DFT results

Calculations on Sc3TiNi4 in P4/mmm with r2SCAN meta-GGA yield a bulk modulus K of 127 GPa.